First-principles data

- V<sub>4</sub>Mo<sub>3</sub>Cr (P4/mmm, #123): r²SCAN elastic stiffness C11 357 GPa, elastic stiffness C12 115 GPa, elastic stiffness C13 116 GPa, elastic stiffness C33 339 GPa, elastic stiffness C44 38.9 GPa, elastic stiffness C66 47.0 GPa